First-principles data

Crystal, Space group, Case, Theory, Remark, Result
Cu3V(PO4)4, Pm, -, DFT-r2SCAN, -, "Pugh ratio (K/G) 1.32; longitudinal wave speed c_L 5.53 km s⁻¹; transverse acoustic velocity 3.39 km s⁻¹; average sound velocity 3.74 km s⁻¹; Debye temp. 499 K; κ_L,min 1.4 W/(m·K)"
lanthanum fluoride selenide, P-6m2, for T = 300 K, DFT-r2SCAN, -, frequency below which phonons contribute 50% of κ_L in 100 nm grains 86 cm⁻¹; frequency below which phonons contribute 90% of κ_L in 100 nm grains 133 cm⁻¹
LaRh2GaP, P4/nmm, -, DFT-r2SCAN, -, magnitude of e²qQ/h at the Ga site 12.7 MHz; highest Ga NQR frequency 6.34 MHz; main component V_zz of the EFG tensor at P -1.86 ×10²¹ V/m²; asymmetry parameter of the electric field gradient at P 0.00
Sc3RhPd2Ga3, P-62m, "neutral Pd vacancy, 27-atom cell", SG4, -, density of states N(E) averaged over approximately E_F ± 0.4 eV 0.641 states/eV per atom
Ca5Mg, P-62m, -, TPSS, -, density of states N(E) averaged over approximately E_F ± 0.4 eV 1.156 states/eV per atom
BaNiTiO4, P1, -, r²SCAN+U, -, ρ 6.05 g/cc; energy relative to competing phases 33 meV atom⁻¹
LaHf2Rh2, I4/mmm, -, DFT-r2SCAN, -, "plasma energy 3.63 eV; v_F,rms 3.74 ×10⁵ m/s; λ × ρ_0 15.0 ×10⁻¹⁶ Ω m²; lowest plasma frequency ω_p 2.92 eV; largest principal plasma frequency 3.93 eV; product of resistivity and electron mean free path along the most favourable axis 13.0 ×10⁻¹⁶ Ω m²"
LaZn3As3, P63/mmc, -, DFT-r2SCAN, -, valence-band hole effective mass within the ab plane 0.39 m_e; hole eff. mass (c direction) 0.97 m_e
aragonite (calcium carbonate), -, -, DFT-r2SCAN, -, electron effective mass m_e* along the a direction 0.98 m_e; electron effective mass along b 1.1 m_e; electron m* (∥ c) 1.2 m_e
ordered PbS0.5Se0.5, I41/amd, pressurized to 2 GPa, DFT-PBEsol, -, softest optical mode frequency at q = 0 (negative if unstable) 37.13 cm⁻¹
bcc W (110)/TaSi2 (10-10) interface, -, -, r²SCAN+rVV10, -, work of interfacial separation 4.37 J m⁻²; shortest nearest-neighbor distance across the interface 2.38 Å; work function difference (W minus TaSi2) 0.49 eV
HfTaCu, P4/nmm, -, DFT-r2SCAN, -, 5d-projected electron count per Hf site in the occupied bands 3.2; Hf 5d-band center vs. E_F (occupied states) -2.08 eV; 5d-projected electron count per Ta site in the occupied bands 4.1; Ta 5d-band center vs. E_F (occupied states) -1.68 eV; 3d-projected electron count per Cu site in the occupied bands 9.7; Cu 3d-band center vs. E_F (occupied states) -3.42 eV
orthorhombic perovskite praseodymium indate, -, for T = 600 K, DFT-r2SCAN, -, frequency below which phonons contribute 50% of κ_L in 100 nm grains 61 cm⁻¹; frequency below which phonons contribute 90% of κ_L in 100 nm grains 368 cm⁻¹
C5H6O2, P212121, -, r²SCAN+rVV10, -, density of states effective mass for electrons 2.4 m_e; electron effective density of states (Nc) at 300 K 9.3e+19 per cm³; ΔE to next CB 0.11 eV; effective mass of holes 11 m_e; density of states effective mass of holes 15 m_e; 300 K effective density of valence-band states N_V 1.4e+21 per cm³
ordered Hg0.5Zn0.5Ga2O4, F-43m, -, DFT-r2SCAN, -, bulk modulus K 185 GPa
ordered Mg0.5Hg0.5Te, Pmn21, -, PET-OMAD-S (machine-learned potential), -, mean atomic volume 33.9 Å³/atom
Cr5B3, I4/mcm, -, DFT-r2SCAN, -, rigidity modulus 216 GPa; modulus of elasticity 526 GPa
Mo2Co5Rh, Amm2, "biaxially strained by +3% in the (010) plane, cell otherwise fixed", HSE03, -, total magnetic moment per atom 1.02 μB/atom
YbAu2, I4/mmm, -, DFT-r2SCAN, -, C_abs/V of a small sphere in water (400–700 nm) 23 μm²/μm³; C_abs/V of a small sphere in water (700–1350 nm) 6.4 μm²/μm³
"Ge/Si0.5625Ge0.34375Sn0.09375 interface, coherently strained to (001)-oriented Ge", -, -, HSE06 + SOC, -, VBO (Ge relative to Si0.5625Ge0.34375Sn0.09375) 0.306 eV; theoretical band gap of Ge 0.716 eV; theoretical band gap of Si0.5625Ge0.34375Sn0.09375 0.759 eV
C13H11FeNO, P-1, -, r²SCAN+rVV10, -, theoretical E_gap 2.65 eV
Mg3Al2P4, C2/c, at 3 GPa, DFT-HSE06, -, maximum first-shell bond length around aluminum 2.374 Å; dilatation ΔV/V -5.093 %
Hf2TiCu4Si4, C2/m, "neutral Cu on the Si site (next to 6 Cu, 2 Hf and 1 Ti), 33-atom host supercell, chemical potentials taken from the elemental phases", DFT-PBEsol, -, E_form 0.95 eV
amorphous 59Ta2O5–41Al2O3 (mol%), -, -, r²SCAN+rVV10, a learned potential made the glass, Cahill-Pohl minimum thermal conductivity at 300 K 0.87 W/(m·K); high-temperature k_min from the Cahill model 0.95 W/(m·K); longitudinal speed of sound 4.42 km s⁻¹; shear-wave velocity V_S 2.52 km s⁻¹